According to rSCAN, Hf<sub>3</sub>CN<sub>2</sub> (I4/mmm, tetragonal) has a unit cell volume of 141.2 Å³, a number of atoms in the cell of 12 and a volume per atom of 11.76 Å³.